Simulation summary

We ran r²SCAN+rVV10 on monoclinic Ag₂In₂Te₃S (C2) and found that its cell volume is 493.1 Å³ and its number of atoms in the cell is 16.
We ran r²SCAN on orthorhombic LaCuPdAu (Pmmm) and found that its cell volume is 79.77 Å³ and its number of atoms in the cell is 4.
When monoclinic BiV₂SbO₈ (C2) is calculated with r²SCAN, the unit cell volume (24 atoms) is 385.7 Å³ and the volume per atom is 16.07 Å³.
When tetragonal MoRh₄Pt₄ (I4/mmm) is calculated with GGA-PBEsol, the volume of the unit cell (18 atoms) is 257.2 Å³.